Calculations on LaBiTc<sub>2</sub>O<sub>10</sub> (lanthanum bismuth technetium oxide) in P1 (gap: HSE06, wavelength: 589, thickness: 500) with r2SCAN with spin-orbit coupling, by independent particles and with the shift to HSE06's gap, where absorption reaches 1 per μm yield a photon energy at which the absorption coefficient reaches 1 μm⁻¹ with spin-orbit coupling of 3.24 eV.